DFT results

Compound  Symmetry  Functional  Result
lanthanum nickel rhodium germanide (La3Ni2Rh2Ge4)  Immm  DFT-r2SCAN  conventional cell volume 438.7 Å³; number of formula units Z 2
Pt  Fm-3m  DFT-PBE  conventional cell volume (4 atoms) 62.46 Å³; volume per atom 15.61 Å³
indium gallium aluminum antimonide (InGa2Al3Sb6)  Cm  SevenNet-l3i5 (machine-learned potential)  conventional cell volume (24 atoms) 745.6 Å³
lithium terbium sulfide (LiTbS2)  R-3m  rev-vdW-DF2  conventional cell volume (hexagonal axes) 242.3 Å³; number of formula units Z 3